| Formula | Space group | Theory | Result |
|---|---|---|---|
| La2AsSe | P4/mmm, no. 123 | DFT (r2SCAN) | unit cell volume (Z = 1) 116.3 Å³; volume per atom 29.06 Å³ |
| gold | - | PET-MAD-S 1.6 (machine-learned potential) | unit cell volume (4 atoms) 71.27 Å³ |
| MgAu2SiSe4 | I-42m, no. 121 | DFT (LDA) | unit cell volume (Z = 2) 381.0 Å³; volume per atom 23.81 Å³ |
| HfPdNiAl | P63mc | DFT (r2SCAN) | unit cell volume (8 atoms) 124.4 Å³ |